{"formula": "delta-NbN", "xc": "DFT-LDA", "unit-cell volume (8 atoms) [Å³]": 82.72, "volume per atom [Å³]": 10.34}
{"formula": "tetragonal SnInO4 (tin indium oxide)", "sg": "I-4m2, tetragonal", "xc": "optB88-vdW", "unit-cell volume (Z = 2) [Å³]": 184.5, "volume per atom [Å³]": 15.37}
{"formula": "tetragonal intermetallic Sr2PdAg3Ga4", "sg": "P-4m2, tetragonal", "xc": "DFT (r2SCAN)", "unit-cell volume (Z = 1) [Å³]": 213.6}
{"formula": "TiMo8", "sg": "C2/m", "xc": "MACE-MPA-0 (machine-learned potential)", "unit-cell volume [Å³]": 282.9, "number of formula units Z": 2}
{"formula": "orthorhombic intermetallic Zr5Ru", "sg": "Cmmm, orthorhombic", "xc": "PET-OMat-S (machine-learned potential)", "unit-cell volume (12 atoms) [Å³]": 255.2, "volume per atom [Å³]": 21.27}
{"formula": "orthorhombic Ge2Se3S", "sg": "Fmm2, orthorhombic", "xc": "HISS", "unit-cell volume [Å³]": 535.7, "number of formula units Z": 4, "volume per atom [Å³]": 22.32}
{"formula": "Sb2POI", "sg": "P4/nmm", "xc": "DFT-LDA", "unit-cell volume (Z = 2) [Å³]": 249.8}
{"formula": "rhombohedral ZnGePAs", "sg": "R3m, rhombohedral", "xc": "DFT (PBEsol)", "unit-cell volume (hexagonal axes, Z = 3) [Å³]": 253.5, "volume per atom [Å³]": 21.13}
{"formula": "triclinic P8Se11S", "sg": "P1, triclinic", "xc": "r²SCAN+D3(BJ)", "unit-cell volume [Å³]": 497.5, "number of formula units Z": 1}
{"formula": "tetragonal intermetallic HfPtAu2", "sg": "P4/mmm, tetragonal", "xc": "SevenNet-0 (machine-learned potential)", "unit-cell volume [Å³]": 70.24, "number of atoms in the cell": 4, "volume per atom [Å³]": 17.56}
{"formula": "hexagonal GaTe", "xc": "r²SCAN+rVV10", "unit-cell volume [Å³]": 243.4, "number of formula units Z": 4, "volume per atom [Å³]": 30.43}
{"formula": "Co2Sb2O5", "sg": "P21/c", "xc": "r²SCAN+U+rVV10", "unit-cell volume (Z = 4) [Å³]": 530.3}
{"formula": "cubic TiPdSi (titanium palladium silicide)", "sg": "F-43m, cubic", "xc": "DFT (PBE)", "unit-cell volume [Å³]": 204.0, "number of formula units Z": 4}
{"formula": "orthorhombic intermetallic W5Cu", "sg": "Cmmm, orthorhombic", "xc": "DFT (r2SCAN)", "unit-cell volume (12 atoms) [Å³]": 185.4}
{"formula": "monoclinic NiHfSe4 (nickel hafnium selenide)", "sg": "P2, monoclinic", "xc": "r²SCAN+rVV10", "unit-cell volume (78 atoms) [Å³]": 1684}
{"formula": "orthorhombic C6H7BrN2O2", "sg": "Fdd2, orthorhombic", "xc": "r²SCAN+rVV10", "unit-cell volume (288 atoms) [Å³]": 3012}